Calculations on orthorhombic WGe$_2$ [Pnma, no. 62] with revTPSS yield a unit cell volume (12 atoms) of 185.6 Å³.
With r2SCAN+rVV10, we obtain for cubic Re$_3$As$_7$ [Im$\bar{3}$m, no. 229] a cell volume V of 673.6 Å³ and a number of atoms in the cell of 40.
With WC, we obtain for trigonal Na$_3$F$_2$Cl [P$\bar{3}$m1, no. 164] a volume of the unit cell of 93.84 Å³, a number of formula units Z of 1 and a volume per atom of 15.64 Å³.
With PET-OMat-S (machine-learned potential), we obtain for cubic Rh$_7$Zn [Fm$\bar{3}$m, no. 225] a conventional cell volume of 447.8 Å³ and a number of formula units Z of 4.
With AM05, we obtain for tetragonal MgHgS$_2$ [I4$_1$/amd, no. 141] a cell volume V of 309.6 Å³ and a number of formula units Z of 4.
Calculations on cubic NiAsSe [P2$_1$3, no. 198] with PET-OMat-S (machine-learned potential) yield a unit cell volume of 202.2 Å³, a number of formula units Z of 4 and a volume per atom of 16.85 Å³.
With TPSS, we obtain for CaTe [F-43m] a unit cell volume of 360.8 Å³, a number of formula units Z of 4 and a volume per atom of 45.11 Å³.
Calculations on VWTaO6 [P42nm] with r²SCAN (remark: not the ground state) yield a unit cell volume of 202.1 Å³ and a number of atoms in the cell of 18.
Calculations on MoCrPd6 [P4/mmm] with r²SCAN yield a volume of the conventional unit cell (8 atoms) of 118.9 Å³.
Calculations on Co4Ni7PdH [P4/mmm] with r²SCAN yield a cell volume (13 atoms) of 134.0 Å³ and a volume per atom of 10.31 Å³.
With r²SCAN, we obtain for tetragonal Ce$_2$VZnAs$_2$O$_2$ [P$\bar{4}$m2, no. 115] a unit-cell volume (8 atoms) of 145.7 Å³.
With GGA-PBE, we obtain for RbMnF4 [R-3] a unit cell volume (hexagonal axes, 54 atoms) of 963.9 Å³.
With r²SCAN, we obtain for Sc2WMo [P4mm] a conventional cell volume of 78.57 Å³, a number of formula units Z of 1 and a volume per atom of 19.64 Å³.
Calculations on monoclinic Pb$_2$Sn$_4$S$_3$Se$_3$ [Pm, no. 6] with GGA-PBE yield a volume of the unit cell of 327.5 Å³ and a number of formula units Z of 1.
With MS0, we obtain for tetragonal NaK$_2$Cl$_3$ [I4/mmm, no. 139] a conventional cell volume (12 atoms) of 341.7 Å³.
With rVV10, we obtain for PtTe2 [C2/m] a volume of the conventional unit cell (6 atoms) of 169.3 Å³ and a volume per atom of 28.21 Å³.
With r²SCAN, we obtain for monoclinic NdCuS$_2$ [P2$_1$/c, no. 14] a unit cell volume (16 atoms) of 318.9 Å³ and a volume per atom of 19.93 Å³.
With BEEF-vdW, we obtain for tetragonal La$_4$CuZn [P4/mmm, no. 123] a conventional cell volume (6 atoms) of 179.9 Å³ and a volume per atom of 29.99 Å³.
With r2SCAN+rVV10, we obtain for rhombohedral Ge$_3$Sb$_2$S$_6$ [R3m, no. 160] a cell volume V (hexagonal axes, Z = 3) of 735.1 Å³.
Calculations on tetragonal IrRhIn$_2$ [P4/mmm, no. 123] with HSE yield a cell volume V (Z = 1) of 66.01 Å³.
With HSE06+D3, we obtain for CdTiO3 [Pnma] a unit cell volume (20 atoms) of 213.0 Å³.
With HSE, we obtain for ZrPd6Sb [P4/mmm] a cell volume V of 128.1 Å³ and a number of atoms in the cell of 8.
Calculations on Zn5S2Se2Te [R3m] with GGA-PBEsol yield a cell volume (hexagonal axes) of 665.2 Å³ and a number of formula units Z of 3.
With r2SCAN+D3(BJ), we obtain for rhombohedral Al$_5$As$_4$Sb [R3m, no. 160] a unit cell volume (hexagonal axes) of 713.8 Å³ and a number of formula units Z of 3.